We ran r²SCAN on Ta₄MgSe₈ [P6₃/mmc] and found that its average Bader volume of Mg is 6.0 Å^3, its average Bader volume of Ta is 14.4 Å^3 and its average Bader volume of Se is 27.4 Å^3.
We ran r²SCAN+U+rVV10 on Mn₂MgCs₃Cl₉ [R3m] and found that its average Bader volume of Cs is 36.1 Å^3, its average Bader volume of Mg is 5.5 Å^3, its average Bader volume of Mn is 11.0 Å^3 and its average Bader volume of Cl is 30.2 Å^3.
We ran r²SCAN+rVV10 on Bi₃AgSe₅ [C2/m] and found that its average Bader volume of Ag is 20.1 Å^3, its average Bader volume of Bi is 24.5 Å^3 and its average Bader volume of Se is 30.6 Å^3.
When FeTi₃V₂P₆O₂₄ [R3] is calculated with r²SCAN+U, the average Bader volume of Fe is 9.2 Å^3, the average Bader volume of Ti is 6.9 Å^3, the average Bader volume of V is 11.6 Å^3, the average Bader volume of P is 2.8 Å^3 and the average Bader volume of O is 15.2 Å^3.
When U₃CaK₄S₁₂ [Im3̄m] is calculated with r²SCAN+rVV10, the average Bader volume of K is 23.0 Å^3, the average Bader volume of Ca is 12.7 Å^3, the average Bader volume of U is 17.2 Å^3 and the average Bader volume of S is 32.7 Å^3.
We ran r²SCAN on BiPd₇P₂ [I4/mmm] and found that its average Bader volume of Pd is 16.5 Å^3, its average Bader volume of Bi is 19.6 Å^3 and its average Bader volume of P is 13.0 Å^3.
When C18H30Br2N6O8 [P-1] is calculated with r²SCAN+rVV10, the average Bader volume of C is 8.8 Å^3, the average Bader volume of H is 4.1 Å^3, the average Bader volume of O is 17.4 Å^3, the average Bader volume of N is 11.7 Å^3 and the average Bader volume of Br is 38.3 Å^3.
We ran r²SCAN on In₂AuSr₈ [C2/m] and found that its average Bader volume of Sr is 28.1 Å^3, its average Bader volume of Au is 69.0 Å^3 and its average Bader volume of In is 72.0 Å^3.
When ordered Hf₀.₅Ti₀.₅As [P3̄m1] is calculated with r²SCAN, the average Bader volume of Hf is 14.2 Å^3, the average Bader volume of Ti is 10.7 Å^3 and the average Bader volume of As is 25.5 Å^3.
When Tl₂OHBr [P2₁/m] is calculated with r²SCAN+rVV10, the average Bader volume of Tl is 28.9 Å^3, the average Bader volume of O is 15.0 Å^3, the average Bader volume of H is 2.7 Å^3 and the average Bader volume of Br is 35.4 Å^3.
When Pt₈Ge₂B [C2/m] is calculated with r²SCAN, the average Bader volume of Pt is 17.4 Å^3, the average Bader volume of Ge is 11.0 Å^3 and the average Bader volume of B is 5.9 Å^3.
When Fe₄YB₂ [Cmmm] is calculated with r²SCAN, the average Bader volume of Y is 13.0 Å^3, the average Bader volume of Fe is 11.6 Å^3 and the average Bader volume of B is 11.6 Å^3.
When Sc2FePd [P4/mmm] is calculated with r²SCAN, the average Bader volume of Sc is 11.1 Å^3, the average Bader volume of Fe is 21.6 Å^3 and the average Bader volume of Pd is 24.4 Å^3.
When Ti₂VO₇P [P1] is calculated with r²SCAN+U, the average Bader volume of Ti is 8.4 Å^3, the average Bader volume of V is 10.7 Å^3, the average Bader volume of P is 2.7 Å^3 and the average Bader volume of O is 14.4 Å^3.
When Zr3Zn2Al [P4/mmm] is calculated with r²SCAN, the average Bader volume of Zr is 17.1 Å^3, the average Bader volume of Zn is 19.7 Å^3 and the average Bader volume of Al is 20.9 Å^3.
We ran r²SCAN on UGd₂N₄ [Pbam] and found that its average Bader volume of Gd is 15.2 Å^3, its average Bader volume of U is 15.0 Å^3 and its average Bader volume of N is 14.1 Å^3.